Computed values

Compound & Space group & Case & Theory & S (n$_e$ = 10¹⁹ cm⁻³, T = 600 K, τ⁻¹ ∝ DOS) [μV/K] & Thermopower at 600 K for 10¹⁹ cm⁻³ hole doping with a scattering rate proportional to the density of states [μV/K] \\
\hline
PdS2 & C2/c & temperature: 600, bands: hse06, doping: 19 & Boltzmann transport with scattering in proportion to the density of states (r2SCAN's bands fitted to HSE06's, with spin-orbit coupling) & -269 & 430 \\